First-principles data

DFT (r2SCAN) gives cubic Ca3Cu6Si2 (space group Im-3m) a bulk modulus of elasticity of 80.8 GPa.